formula, symmetry, functional, result
HfZrC2, P4/nmm, DFT (r2SCAN), volume of the conventional unit cell (8 atoms) 102.2 Å³
Y4Ga2O, P21/m, DFT (PBEsol), cell volume (14 atoms) 329.5 Å³
CoGaO3, R3c, r2SCAN+rVV10, cell volume V (hexagonal axes) 268.8 Å³; number of formula units Z 6; volume per atom 8.960 Å³
cubic Laves phase YIr2, -, PET-OMat-S (machine-learned potential), volume of the unit cell 435.4 Å³; number of atoms in the cell 24
ScV2O4, P3121, DFT (r2SCAN), conventional cell volume 228.5 Å³; number of formula units Z 3
Au2NaClBr2, P3m1, DFT (r2SCAN), cell volume V (6 atoms) 141.7 Å³; volume per atom 23.61 Å³
CuFeSe2, P-42m, LAK, unit cell volume (8 atoms) 183.8 Å³
Hg6PtCl4, C2/m, r2SCAN+rVV10, unit cell volume 600.6 Å³; number of atoms in the cell 22
Sc9Hf2Zr, Immm, hybrid DFT (HSE06), unit-cell volume 584.7 Å³; number of atoms in the cell 24
Sr2Cu3, R-3m, DFT (r2SCAN), "unit cell volume (hexagonal axes, Z = 3) 464.5 Å³"
SnSe2, R-3m, r2SCAN+D3(BJ), conventional cell volume (hexagonal axes) 240.5 Å³; number of formula units Z 3
Ca2YGa4, Immm, DFT (r2SCAN), cell volume (14 atoms) 332.9 Å³
D022 TaAl3, I4/mmm, PET-OMat-S (machine-learned potential), volume of the unit cell 128.0 Å³; number of formula units Z 2
SrAg2GaZn, Imm2, r2SCAN+D3(BJ), cell volume (10 atoms) 214.2 Å³
ZnMgS2, P4/mmm, hybrid DFT (HSE06), volume of the unit cell 67.80 Å³; number of atoms in the cell 4
Mn2NCl, Pna21, r2SCAN+U+rVV10, unit cell volume (Z = 4) 283.8 Å³
WMoP2Br2, P-6m2, PBE+D3(BJ), unit-cell volume 107.7 Å³; number of formula units Z 1
ZnGa2Se4, Fd-3m, MACE-MPA-0+D3(BJ) (machine-learned potential), unit-cell volume 1210 Å³; number of formula units Z 8
YReCo4, F-43m, DFT (PBEsol), cell volume V (Z = 4) 313.4 Å³
MgInGaSe4, I-4, r2SCAN+rVV10, unit-cell volume 369.2 Å³; number of atoms in the cell 14
Ta2CSe2, R-3m, rVV10, "cell volume V (hexagonal axes, Z = 3) 269.1 Å³"
LiCa3SiCl3, Pm-3m, r2SCAN+rVV10, volume of the unit cell 193.2 Å³; number of atoms in the cell 8; volume per atom 24.15 Å³
Ba2SnRuO6, C2/m, MACE-MPA-0 (machine-learned potential), volume of the unit cell (Z = 2) 291.3 Å³; volume per atom 14.57 Å³
Zr2PdGe, P4/mmm, DFT-LDA, conventional cell volume (4 atoms) 69.22 Å³
LiAgSn, P63/mmc, MACE-MPA-0 (machine-learned potential), cell volume V (Z = 2) 120.2 Å³
Na2Be2Ni7ScAl12O36, Pm, DFT (r2SCAN), unit cell volume (Z = 1) 546.0 Å³
Cu2TiO3, P63/mmc, hybrid DFT (HSE06), cell volume 927.0 Å³; number of formula units Z 6; volume per atom 25.75 Å³
Zr4TaGe4, P41, DFT (r2SCAN), unit cell volume (Z = 4) 670.0 Å³
Y5Ge2Sb2, Cmce, DFT (r2SCAN), conventional cell volume (Z = 4) 956.9 Å³
Mo2Ru2CP3, P3m1, DFT (PBE), conventional cell volume (8 atoms) 106.3 Å³
AgZn2Ga, R3m, N12, unit cell volume (hexagonal axes) 189.9 Å³; number of atoms in the cell 12; volume per atom 15.83 Å³
Sr2HgP2, I4/mmm, LAK, conventional cell volume (10 atoms) 320.1 Å³